Calculated properties

formula  symmetry  case  theory  remark  result  measured
S1 Sb1 Se1  Cm  -  r²SCAN+D3(BJ)  -  formation energy -0.27 eV/atom  -
Fm-3m Au(100) on Ia-3 Dy2O3(110)  -  -  r²SCAN+rVV10  -  shortest distance across 2.19 Å; interface dipole 1.49 eV  -
Na2NiPuO6  P21/c  -  r²SCAN+U  -  magnetic moment 0.20 μB/atom  -
Ag1 In1 S5 Zn3  P1  -  r2SCAN  signs depend on the cell's orientation  Pockels coefficient (r11) -2.60 pm/V; Pockels coefficient (r31) 1.34 pm/V; Pockels coefficient (r53) 1.23 pm/V; Pockels coefficient (r21) 1.20 pm/V; Pockels coefficient (r62) 1.06 pm/V; Pockels coefficient (r13) -0.24 pm/V  -
Cr5 Ni1 S8  P2/m  300 K  r2SCAN  -  frequency below which heat is carried (50%) 72 cm-1; frequency below which heat is carried (90%) 172 cm-1  -
C11H14O8  P21  -  r²SCAN+rVV10  -  hole mass (at 5° from c) 3.3 m_e; hole mass (at 5° from the normal to the bc plane) 16 m_e; hole mass (along b) 38 m_e  -
Cl6 La1 Nd1  P6̄  -  r²SCAN+rVV10  -  hole mass (in the ab plane) 3.5 m_e; hole mass (along c) 1.8 m_e  -
Ca3 Mn1 N4  Pnma  -  r2SCAN  -  nearest neighbours (Mn–N) 1.71 Å; nearest neighbours (Ca–N) 2.31 Å  -
Al2 Fe1 Hf2 Ir2 Mn1  P4̄m2  -  r2SCAN  -  magnetisation 0.21 T; spin polarisation at Fermi level 11 %  -
junction between PbGe₀.₇₅Zr₀.₂₅O₃ and CaHfO₃ on a (001) AgNbO₃ substrate  -  -  a dielectric-dependent hybrid + spin-orbit coupling  -  hole barrier from the first layer into the second 0.980 eV; calculated first layer's gap 3.25 eV; calculated second layer's gap 6.72 eV  -
Ba2 Mo1 N2  I4/mmm  -  r2SCAN  -  magnetic moment 0.00 μB/atom  -
F1 Mo1 Na3 O4  Pnma  -  r2SCAN  -  electron Frohlich coupling 12.8; hole Frohlich coupling 10.5; mean longitudinal polar phonon 45 meV  -
Ba1 In2 Sn6  Immm  -  r2SCAN  -  states at the Fermi level per eV per atom of its element (Ba 5d) 0.41; states at the Fermi level per eV per atom of its element (In 5s) 0.15; states at the Fermi level per eV per atom of its element (In 5p) 0.23; states at the Fermi level per eV per atom of its element (Sn 5s) 0.096; states at the Fermi level per eV per atom of its element (Sn 5p) 0.33  -
La1 Lu1 Mg1 O6 Si1  R3  -  r2SCAN  -  lowest optical phonon at the zone centre (negative if imaginary) 111.7 cm⁻¹; mean electronic relative permittivity 4.064; long-wavelength refractive index (mean over directions) 2.016; birefringence (extraordinary less ordinary index) -0.029  -
CdSeO₄·H₂O  P2₁/c  -  r2SCAN  -  mean phonon frequency (Cd) 115 cm-1; mean phonon frequency (H) 1695 cm-1; mean phonon frequency (Se) 333 cm-1; mean phonon frequency (O) 438 cm-1  -
SrZnSnSe4  Ama2  -  r²SCAN+rVV10  -  energy above hull 12 meV/atom; cohesive energy 3.65 eV/atom; density 4.99 g/cm³; formation energy with spin-orbit coupling -1.095 eV/atom  SrZnSnSe4 (orthorhombic): density = 5.009 g/cm³ (X-ray density)
Au2 Ga1 Ge1 Li2  P6̄m2  -  r2SCAN  -  field gradient's asymmetry (Ge) 0.00; quadrupole coupling size (Ge) 55.1 MHz; highest NQR line (Ge) 9.18 MHz  -
La5 P8 Y3  R3̄m  -  r²SCAN+rVV10  -  reflectance (450 nm) 33 %; reflectance (550 nm) 32 %; reflectance (633 nm) 35 %; reflectance (650 nm) 35 %  -
zinc oxide (ZnO)  P6₃mc  (112̄0) facet, ZnO termination above ZnO, from the bulk band edges  r2SCAN  -  surface ionization energy 6.13 eV  ZnO (zincite, P63mc): surface ionisation energy = 7.8 eV (film, nanostructure, nanocrystalline coating, surface not cleaned in vacuum, XPS valence band edge)
Ac1 O1 Tl2  P4/nmm  -  r²SCAN+rVV10  -  plasma frequency 4.96 eV; rms Fermi velocity 9.07 ×10⁵ m/s; resistivity times mean free path 20.4 ×10⁻¹⁶ Ω m²; lowest plasma frequency 0.64 eV; highest plasma frequency 6.06 eV; resistivity times mean free path along best axis 13.7 ×10⁻¹⁶ Ω m²  -
Al1 Bi1 O4  Cmmm  (100) facet, 6.5 Å slab  r²SCAN+D3(BJ)-ATM  -  calculated smallest direct gap 0.352 eV  -
Cs1 Gd1 Te2  R3̄m  -  r²SCAN+rVV10  -  electrons per atom (filled shells, Cs 5p) 6.0; band centre from the valence band top (filled shells, Cs 5p) -8.63 eV; electrons per atom (filled shells, Gd 5d) 1.8; electrons per atom (filled shells, Gd 4f) 7.1; band centre from the valence band top (filled shells, Gd 4f) -5.05 eV; electrons per atom (filled shells, Te 5s) 1.7  -
TiVPd4  C2/m  -  r2SCAN  -  elastic Debye temperature 326.6 K  -
BaTe₂(101) on a NaBr(110) substrate  -  -  r²SCAN+rVV10 with HSE06 band edges  -  valence offset (film less substrate) 2.33 eV; conduction offset (film less substrate) -1.93 eV  -